DFT results

1. Cu2 Hg1 Sn1 Te4 (Ama2, no. 40): HSE06 hybrid DFT energy relative to the ordered I-42m structure 13.77 meV per atom
2. Cu<sub>2</sub>MgCl<sub>4</sub> (copper magnesium chloride) (Aem2): r2SCAN meta-GGA (remark: doubtful: it includes the strain energy of another functional's geometry) energy relative to the ordered I-42m structure 19.79 meV per atom